Computed values

crystal, space group, theory, remark, magnetic moment [μB/formula unit]
Ga21Cu8Ag9O36, P-3m1, r²SCAN, the magnetic order is undecided, 0.12
CsCuFeF6, C2/m, r²SCAN+U, -, 0.00
SrNiF6, R-3m, r²SCAN+U, -, 0.00
L10 FeNi, P4/mmm, GGA-PBEsol, -, 3.15
Co2FeLa, C2/m, AM05, another spin order may be lower, 3.79
Cs3CoFeO5, P21/m, r²SCAN+U, -, 0.00
TiIn2Br6, I4/m, r²SCAN+rVV10, -, 0.00
Nb3UB6, Amm2, GGA-PBE, -, 0.00
W2MoB3, Cmcm, vdW-DF-cx, -, 0.00
Ir3Mg2Ge, P6_3/mmc, GGA-PBEsol, -, 0.00
Au3TaTi2C2, R-3m, r²SCAN, -, 0.00
AlCoRu, Cmcm, DFT-LDA, another spin order may be lower, 1.66
Fe4LaRbAs4, P4/mmm, r²SCAN, -, 0.00
BeCdZn2P4, Pc, r²SCAN, -, 0.00
CaFe2As2, I4/mmm, r²SCAN, -, 0.00
Hf3TiIn4, Pmna, r²SCAN, -, 0.00
OsMnZr, Imma, r²SCAN, -, 0.00
PdCaAs, P6_3/mmc, r²SCAN, -, 0.00
Sr2RuNbO6, P4/mmm, GGA-PBEsol, -, 0.68
RuK2Br2Cl4, Fmmm, r²SCAN+rVV10, -, 0.00
inverse Heusler AlFeMn2, -, HISS, another spin order may be lower, 9.87
AgMnS2O8, C2/m, r²SCAN+U, -, 4.00
Bi2Ba3TeO9, P-3, r²SCAN, -, 0.00
SnVSe2Te2, P2/m, HSE06+D3(BJ), not the ground state, 1.83
SnNiMn2, P4/mmm, HISS, doubtful: it relaxed to a cell whose proportions differ from the given one's by over 8%; another spin order may be lower, 9.68
Fe3Mn, P6_3/mmc, r²SCAN, -, 12.34
OsMo4Ta3Hf4, R3m, r²SCAN, -, 0.00
Ni4ReSc, F-43m, HSE03, another spin order may be lower, 4.28
cubic caesium lithium molybdate, -, r²SCAN+rVV10, -, 0.00
VTaN, P4/nmm, r²SCAN, -, 0.00
ReNbSe2Te2, P3m1, rVV10, doubtful: two programs disagree under rVV10, 0.14
Ca3BN3, P4/mmm, HSE, -, 0.00